Calculated properties

1. NiAg$_2$ (space group I4/mmm, tetragonal): PET-OMat-S (machine-learned potential) unit cell volume 91.80 Å³, number of atoms in the cell 6
2. calcium difluoride (CaF$_2$) (space group P6$_3$/mmc, hexagonal): PBE unit cell volume (6 atoms) 77.52 Å³
3. Bi$_2$CuCoO$_6$ (space group Cm, monoclinic): r2SCAN+U+rVV10 cell volume 272.2 Å³, number of formula units Z 2, volume per atom 13.61 Å³
4. β-mercury(I) molybdate (space group P2$_1$/c, monoclinic): r2SCAN+rVV10 unit cell volume 485.8 Å³, number of atoms in the cell 28